Y3O3Se (R-3, #148) / DFT-HSE06 / electronic dielectric constant 6.23 / refractive index (RI) 2.50 / n_max − n_min 0.097 / below-gap reflectance 0.183 / electronic dipole polarizability 19.2 Å³ per formula unit
Ba2HFI2 (P-4m2, #115) / PET-MAD-S 1.6+D3(BJ) (machine-learned potential) / lowest zone-centre optic mode frequency (negative when imaginary) 66.25 cm^-1
Li2B2O4(OH)4 (P21/c, #14) / r2SCAN+rVV10 (remark: without LO-TO splitting) / maximum zone-center phonon frequency (no LO-TO splitting) 3588 cm^-1
HfTi3O8 (P-1) / DFT-r2SCAN / lattice contribution to the thermal conductivity at 300 K, maximized over direction (Boltzmann equation, r2SCAN functional) 4.11 W/(m·K)
Ba5Ca (C2/m) / DFT-r2SCAN / electronic density of states at the Fermi level N(EF) 0.69 per eV per atom
C5H7N3OS2 (P-1, #2) / r2SCAN+rVV10 / mean Bader atomic volume of carbon 8.2 Å³ / mean Bader atomic volume of hydrogen 5.4 Å³ / mean Bader atomic volume of oxygen 16.2 Å³ / mean Bader atomic volume of nitrogen 13.6 Å³ / mean Bader atomic volume of sulfur 23.8 Å³
Y4Ru3Pd (P4/mmm, #123) / DFT-r2SCAN / worst-axis resistivity scaling figure of merit ρ0 × λ 13.9 ×10⁻¹⁶ Ω m²
chalcopyrite CdSiSb2 / r2SCAN + spin-orbit coupling (remark: The undoped crystal's own electrons and holes change the coefficient by 10 μV/K or more up to 10¹⁹ per cm³ at 900 K, and the second set's often at heavier doping and lower temperature too. Those values hang on the gap, and on giving electrons and holes the same relaxation time. r2SCAN usually makes a gap too narrow. HSE06 gives these bands a gap of 0.84 eV) / S_undoped(300 K) with DOS scattering -838 μV/K / S_undoped(600 K) with DOS scattering -425 μV/K / S_undoped(900 K) with DOS scattering -271 μV/K